{"compound": "monoclinic Zr6CO2N3", "space_group": "C2/m", "method": "r²SCAN", "bare intraband plasma frequency ħω_p [eV]": 4.94, "lowest of the three principal unscreened plasma energies [eV]": 4.42, "lowest-energy plasmon [eV]": 15.27, "−ε_1/ε_2 at 633 nm": 1.7, "α_s (opaque sample) [%]": 25, "light transmittance τ_v of a 10 nm layer [%]": 40}
{"compound": "cubic Li2PdAl", "space_group": "F-43m", "method": "r²SCAN", "bare intraband plasma frequency ħω_p [eV]": 7.63, "lowest-energy plasmon [eV]": 7.42, "−ε_1/ε_2 at 633 nm": 3.4, "α_s (opaque sample) [%]": 16, "light transmittance τ_v of a 10 nm layer [%]": 52, "mean imaginary part of the interband dielectric function from 800 to 2500 nm": 22}
{"compound": "hexagonal Cu6AuZn", "space_group": "P-6m2", "method": "r²SCAN", "bare intraband plasma frequency ħω_p [eV]": 7.70, "lowest of the three principal unscreened plasma energies [eV]": 7.52, "−ε_1/ε_2 at 633 nm": 1.3, "α_s (opaque sample) [%]": 22, "light transmittance τ_v of a 10 nm layer [%]": 32, "spectral extent of optical hyperbolicity [eV]": 0.00}
{"compound": "tetragonal CrMn2InN", "space_group": "P4/mmm", "method": "r²SCAN", "bare intraband plasma frequency ħω_p [eV]": 2.27, "lowest-energy plasmon [eV]": 14.29, "−ε_1/ε_2 at 633 nm": 0.05, "α_s (opaque sample) [%]": 48, "light transmittance τ_v of a 10 nm layer [%]": 28, "spectral extent of optical hyperbolicity [eV]": 0.00}
{"compound": "orthorhombic Pt3Si2", "space_group": "Cmcm", "method": "r²SCAN", "bare intraband plasma frequency ħω_p [eV]": 5.60, "lowest of the three principal unscreened plasma energies [eV]": 4.31, "lowest-energy plasmon [eV]": 21.36, "−ε_1/ε_2 at 633 nm": 0.10, "α_s (opaque sample) [%]": 43, "light transmittance τ_v of a 10 nm layer [%]": 31}
{"compound": "Sr2Cu4GeP3", "space_group": "P-4m2", "method": "r²SCAN", "bare intraband plasma frequency ħω_p [eV]": 2.87, "lowest of the three principal unscreened plasma energies [eV]": 2.00, "lowest-energy plasmon [eV]": 15.02, "α_s (opaque sample) [%]": 50, "light transmittance τ_v of a 10 nm layer [%]": 56, "spectral extent of optical hyperbolicity [eV]": 0.05}
{"compound": "tetragonal dizirconium silicide", "space_group": "I4/mcm", "method": "r²SCAN", "bare intraband plasma frequency ħω_p [eV]": 3.56, "lowest of the three principal unscreened plasma energies [eV]": 2.78, "lowest-energy plasmon [eV]": 17.60, "α_s (opaque sample) [%]": 44, "light transmittance τ_v of a 10 nm layer [%]": 25, "spectral extent of optical hyperbolicity [eV]": 0.00}
{"compound": "Y2MgZn16", "space_group": "R3m", "method": "r²SCAN", "bare intraband plasma frequency ħω_p [eV]": 4.26, "lowest of the three principal unscreened plasma energies [eV]": 4.16, "lowest-energy plasmon [eV]": 12.59, "α_s (opaque sample) [%]": 34, "light transmittance τ_v of a 10 nm layer [%]": 12, "spectral extent of optical hyperbolicity [eV]": 0.00}
{"compound": "trigonal Sr2Mg12Al7", "space_group": "P-3", "method": "r²SCAN", "bare intraband plasma frequency ħω_p [eV]": 4.71, "lowest of the three principal unscreened plasma energies [eV]": 3.90, "lowest-energy plasmon [eV]": 11.91, "−ε_1/ε_2 at 633 nm": 0.66, "α_s (opaque sample) [%]": 26, "light transmittance τ_v of a 10 nm layer [%]": 14}
{"compound": "orthorhombic In5Ga3", "space_group": "Cmmm", "method": "r²SCAN", "bare intraband plasma frequency ħω_p [eV]": 9.52, "lowest of the three principal unscreened plasma energies [eV]": 8.91, "lowest-energy plasmon [eV]": 11.79, "−ε_1/ε_2 at 633 nm": 3.0, "α_s (opaque sample) [%]": 8, "light transmittance τ_v of a 10 nm layer [%]": 12}
{"compound": "monoclinic YAu8In2", "space_group": "C2/m", "method": "r²SCAN", "bare intraband plasma frequency ħω_p [eV]": 4.90, "lowest of the three principal unscreened plasma energies [eV]": 4.36, "lowest-energy plasmon [eV]": 10.96, "−ε_1/ε_2 at 633 nm": 1.0, "α_s (opaque sample) [%]": 26, "light transmittance τ_v of a 10 nm layer [%]": 25}
{"compound": "orthorhombic Y3Sb2Se", "space_group": "Immm", "method": "r2SCAN+rVV10", "bare intraband plasma frequency ħω_p [eV]": 3.97, "lowest of the three principal unscreened plasma energies [eV]": 3.87, "lowest-energy plasmon [eV]": 1.16, "photon-energy span of the clear window above the plasmon [eV]": 0.00, "α_s (opaque sample) [%]": 61, "light transmittance τ_v of a 10 nm layer [%]": 44}